Computed values

crystal; symmetry; functional; result
YIr₄Ge₆; I4̄2m; DFT-r2SCAN; "imaginary part of the interband dielectric function at 0.5 eV 15; imaginary part of the interband dielectric function at 0.75 eV 11; imaginary part of the interband dielectric function at 1 eV 11; imaginary part of the interband dielectric function at 1.25 eV 10; imaginary part of the interband dielectric function at 1.5 eV 9.1; imaginary part of the interband dielectric function at 2 eV 12"
YNi2In3; Cmcm; DFT-r2SCAN; "imaginary part of the interband dielectric function at 3 eV 15; imaginary part of the interband dielectric function at 5 eV 8.0"
Sr₂MgPt₂Al; Ibam; DFT-r2SCAN; "imaginary part of the interband dielectric function at 3 eV 6.7; imaginary part of the interband dielectric function at 5 eV 3.7"
Cu2Te3; C2/m; r²SCAN+rVV10; "imaginary part of the interband dielectric function at 3 eV 5.9; imaginary part of the interband dielectric function at 5 eV 7.6"
Y6AuTe5; C2/m; r²SCAN+rVV10; "imaginary part of the interband dielectric function at 0.5 eV 21; imaginary part of the interband dielectric function at 0.75 eV 22; imaginary part of the interband dielectric function at 1 eV 20; imaginary part of the interband dielectric function at 1.25 eV 16; imaginary part of the interband dielectric function at 1.5 eV 12; imaginary part of the interband dielectric function at 2 eV 7.1"
Ce3Ru4Al12; P63/mmc; DFT-r2SCAN; "imaginary part of the interband dielectric function at 0.5 eV 46; imaginary part of the interband dielectric function at 0.75 eV 35; imaginary part of the interband dielectric function at 1 eV 34; imaginary part of the interband dielectric function at 1.25 eV 30; imaginary part of the interband dielectric function at 1.5 eV 27; imaginary part of the interband dielectric function at 2 eV 20"
TiPtSi; P2₁/m; DFT-r2SCAN; "imaginary part of the interband dielectric function at 3 eV 14; imaginary part of the interband dielectric function at 5 eV 11"
Tm₆Zn₂₃; Fm3̄m; DFT-r2SCAN; "imaginary part of the interband dielectric function at 3 eV 17; imaginary part of the interband dielectric function at 5 eV 5.8"
TaNiTe₂; Pmna; r²SCAN+rVV10; "imaginary part of the interband dielectric function at 0.5 eV 21; imaginary part of the interband dielectric function at 0.75 eV 10; imaginary part of the interband dielectric function at 1 eV 8.8; imaginary part of the interband dielectric function at 1.25 eV 12; imaginary part of the interband dielectric function at 1.5 eV 12; imaginary part of the interband dielectric function at 2 eV 13"
CuZn₂In; P2₁/m; DFT-r2SCAN; "imaginary part of the interband dielectric function at 0.5 eV 111; imaginary part of the interband dielectric function at 0.75 eV 92; imaginary part of the interband dielectric function at 1 eV 59; imaginary part of the interband dielectric function at 1.25 eV 55; imaginary part of the interband dielectric function at 1.5 eV 39; imaginary part of the interband dielectric function at 2 eV 29"
BaYPdSe3; P21/m; r²SCAN+rVV10; "imaginary part of the interband dielectric function at 0.5 eV 5.5; imaginary part of the interband dielectric function at 0.75 eV 2.8; imaginary part of the interband dielectric function at 1 eV 1.4; imaginary part of the interband dielectric function at 1.25 eV 1.7; imaginary part of the interband dielectric function at 1.5 eV 2.4; imaginary part of the interband dielectric function at 2 eV 2.7"
LaNi2Cu2; I4/mmm; DFT-r2SCAN; "imaginary part of the interband dielectric function at 3 eV 14; imaginary part of the interband dielectric function at 5 eV 5.8"